r²SCAN+D3 run on cubic Ru2VSi (space group Fm-3m) finished: spin magnetic moment μS on the vanadium atom = 0.92 μ_B